barium lanthanum yttrium oxide BaLa2Y2O7 in P42/mnm | HSE06 | volume of the conventional unit cell: 785.3 Å³ | number of atoms in the cell: 48 | volume per atom: 16.36 Å³
CeLaSb2Te2 in P4mm | PBEsol | volume of the conventional unit cell: 174.2 Å³ | number of formula units Z: 1
Hf3ZrP4 in P3m1 | r2SCAN | volume of the conventional unit cell (8 atoms): 144.7 Å³
Ge2SnSiO8 in P-1 | rigid-ion Morse (force field) | volume of the conventional unit cell (12 atoms): 116.7 Å³
ordered PbS0.4Se0.6 in I4/mmm | PET-OMAD-S (machine-learned potential) | volume of the conventional unit cell: 547.5 Å³ | number of atoms in the cell: 20
Rb4CuAuCl8 in Cmmm | r2SCAN+D3 | volume of the conventional unit cell: 804.2 Å³ | number of atoms in the cell: 28
lead tin sulfide PbSn2S3 in P-3m1 | N12 | volume of the conventional unit cell (6 atoms): 148.3 Å³
lanthanum chromium hydride LaCrH6 in R-3m | PBEsol | volume of the conventional unit cell (hexagonal axes, 24 atoms): 215.0 Å³